With HSE06 with spin-orbit coupling, we obtain for Li2ZnSnS4 (Pc) a ΔEg (smallest vertical gap minus band gap, HSE06 with SOC) of 0.00 eV and a SOC-induced band gap narrowing (HSE06) of 0.02 eV.